First-principles data

Task: estimate the Meep, on r2SCAN+rVV10 with the gap of HSE06 result for SrCuSbOSe₂ (P2₁/m, #11).
Answer: wire-grid polarizer extinction ratio at 193 nm 22.5 dB and wire-grid transmission for the passed polarisation at 193 nm 29 %